Simulation summary

r2SCAN+U run on Sr4Mn3O10 (space group Cmce) finished: mass per unit volume = 5.24 g/cm3, formation energy ΔEcp relative to the most competing phases = 4 meV/atom
DFT-r2SCAN run on Rh₂MgSi (space group P4/mmm, #123) finished: electronic density of states at the Fermi level N(EF) = 0.38 per eV per atom
DFT-r2SCAN run on InMgF₆ (space group Fm-3m, #225) finished: electronic density of states at the Fermi level N(EF) = 0.80 per eV per atom
DFT-PBEsol run on CMo₂ (space group P-3m1, #164), +1.5% equibiaxial strain in (10-10) finished: density of states N(E) averaged over approximately EF ± 0.2 eV = 0.496 states/eV per atom, average band velocity magnitude at EF = 6.155 10⁵ m/s, energy relative to the unstrained structure = 9.397 meV/atom, mean in-plane normal stress in the tension-positive convention = 8.124 GPa